First-principles data

Formula; Space group; Method; Remark; Calculated energy gap including spin-orbit interaction [eV]
PaAg₂Tl₃Se₆; C2/m, #12; r²SCAN+rVV10; -; 0.00
Ga₂Ir₂CoTi₂Mg; P4̄m2, #115; DFT (r2SCAN); -; 0.00
AgPtCa₂; Fm3̄m, #225; DFT (r2SCAN); -; 0.00
TaY₂Ca₃N₆; C2/m, #12; DFT (r2SCAN); -; 0.00
LaPt2Sb; Pnma; hybrid DFT (HSE06); -; 0.00
Sn₃Sb₄; R3̄m, #166; hybrid DFT (HSE06); -; 0.00
Ag₂TeSe₂; C2/m, #12; r²SCAN+rVV10; -; 0.00
YbPrSe₃; Cmcm, #63; r²SCAN+rVV10; 4f levels left out; 0.00